Computed values

Tl2HgSe2 (Pbam), (010) surface, 11.4 Å film | rev-vdW-DF2 (remark: doubtful: it includes the strain energy of another functional's geometry) | surface energy per unit area 0.4 J/m²
Fe4RuIr5 (P4/mmm) | r2SCAN | PDOS(EF) of iron 3d orbitals per eV per atom of Fe 0.41 | PDOS(EF) of ruthenium 4d orbitals per eV per atom of Ru 1.00 | PDOS(EF) of iridium 5d orbitals per eV per atom of Ir 0.56
MgO2 (Pa-3) | r²SCAN shifted to the HSE06 gap | E_onset (direct absorption, α = 10/μm) 6.64 eV | linear absorption coefficient (direct transitions, 589 nm) 0.00 per μm | ideal PCE at 0.5 μm absorber thickness (direct transitions only) 0.0 %
MnNi4Be2Ga (P4/mmm) | r2SCAN | mean atomic volume 11 Å3/atom
RuPd4Pt5 (P4/mmm) | r2SCAN | E_form 0.0 eV atom⁻¹
Sr4Bi2S (Cmce) | r²SCAN with spin–orbit coupling (remark: The undoped crystal's own electrons and holes change the coefficient by 10 μV/K or more up to 10¹⁸ per cm³ at 900 K, and the second set's often at heavier doping and lower temperature too. Those values hang on the gap, and on giving electrons and holes the same relaxation time. r2SCAN usually makes a gap too narrow. HSE06 gives these bands a gap of 0.62 eV) | intrinsic Seebeck coefficient along the a axis at 600 K -294 μV/K | intrinsic Seebeck coefficient along the a axis at 900 K -207 μV/K | undoped thermopower at 600 K with ∇T along b -238 μV/K | undoped thermopower at 900 K with ∇T along b -165 μV/K | Seebeck coefficient Sc of the undoped material at 600 K -505 μV/K | Seebeck coefficient Sc of the undoped material at 900 K -370 μV/K
TaIr2Zn (I4/mmm) | r2SCAN | imaginary part of the interband dielectric function at 3 eV 25 | imaginary part of the interband dielectric function at 5 eV 14
AlTe (C2/m) | r²SCAN+D3(BJ) | crystallographic density Dx 4.079 g/cm³ | average nearest-neighbour interatomic distance 2.603 Å | unit-cell edge length a 18.00 Å | b 4.091 Å | c-axis lattice parameter 10.71 Å | lattice parameter β (conventional cell) 106.7 deg
Mg14FeCrO16 (Pmmm) | r²SCAN+U (remark: without LO-TO splitting) | highest Γ-point phonon frequency 634 1/cm
LiAg2PS4 (I-42m), lithium on the silver site, in the growth that favours it most | r²SCAN with HSE06 band edges | formation energy for EF in the middle of the band gap 0.01 eV
azurite Cu3(CO3)2(OH)2 | r²SCAN+U | Weiss temperature θW -11 K [observed: Curie-Weiss temperature -10 K (monoclinic)]
Ag14AuAl (Amm2) | r2SCAN | Ag 4d orbital occupancy per atom 9.9 | occupied Ag 4d band center relative to the Fermi level -4.85 eV | Au 5d orbital occupancy per atom 9.8 | occupied Au 5d band center relative to the Fermi level -4.73 eV | Al 3p orbital occupancy per atom 2.7 | occupied Al 3p band center relative to the Fermi level -3.52 eV
LaRh3Sn2 (Imma) | r2SCAN | lanthanum electric field gradient (Vzz) 9.97 ×10²¹ V/m² | asymmetry parameter η of the La EFG tensor 0.55 | La quadrupolar coupling constant CQ (absolute value) 49.7 MHz | highest La NQR frequency 10.3 MHz | tin electric field gradient (Vzz) -12.8 ×10²¹ V/m² | asymmetry parameter η of the Sn EFG tensor 0.51
KCeF5 (Immm) | r2SCAN | energy above the hull (EAH) 108 meV/atom | E_coh per atom 5.01 eV atom⁻¹ | crystallographic density Dx 2.87 g/cm³
Ho4Ni2InGe4 (C2/m) | r2SCAN | worst-axis resistivity scaling figure of merit ρ0 × λ 42.8 ×10⁻¹⁶ Ω m²
Ba2NiRhSn4 (Amm2) | r2SCAN | single-crystal elastic constant C44 15.4 GPa | single-crystal elastic constant C55 23.4 GPa | single-crystal elastic constant C66 49.3 GPa
gamma-InSe (R3m), As on Se's site, site 3a at 0 0 0.28, in the growth that favours it most | r²SCAN+rVV10 with HSE06 band edges | defect formation energy ΔHD,q (q = 0, EF = EV) 1.32 eV | defect formation energy ΔHD,q (q = -1, EF = EV) 1.37 eV
LaYAu2Bi4 (P4mm) | r²SCAN+rVV10 | lanthanum electric field gradient (Vzz) -0.83 ×10²¹ V/m² | asymmetry parameter η of the La EFG tensor 0.00 | La quadrupolar coupling constant CQ (absolute value) 4.14 MHz | highest La NQR frequency 0.888 MHz | yttrium electric field gradient (Vzz) -1.75 ×10²¹ V/m² | asymmetry parameter η of the Y EFG tensor 0.00
LaAlGeO5 (C2/c) | r2SCAN (remark: elastically unstable) | single-crystal elastic constant C11 224 GPa | single-crystal elastic constant C12 90.3 GPa | single-crystal elastic constant C13 78.5 GPa | single-crystal elastic constant C22 313 GPa | single-crystal elastic constant C23 108 GPa | single-crystal elastic constant C33 283 GPa
CaCr2Al9 (P6/mmm) | r2SCAN | Cr quadrupolar coupling constant CQ (absolute value) 4.31 MHz | highest Cr NQR frequency 2.16 MHz
BaGdCuO2(BO3) (P4bm) | r²SCAN+U | Weiss temperature θW -13 K
CoPdMnNi (R3m), 1 + 1 superlattice | HSE06 (remark: doubtful: it relaxed to a cell whose proportions differ from the given one's by over 8%) | E_form -0.2 eV atom⁻¹
Ni4PdCu (C2/m) | r2SCAN | single-crystal elastic constant C46 -0.5 GPa
Sr3Sc4O9 (R3) | r2SCAN (remark: signs depend on the cell's orientation) | piezoelectric strain constant d11 -0.6 pC/N | piezoelectric strain constant d14 5.2 pC/N | piezoelectric strain constant d15 -3.4 pC/N | piezoelectric strain constant d22 0.2 pC/N | piezoelectric strain constant d31 2.2 pC/N | piezoelectric strain constant d33 -13.2 pC/N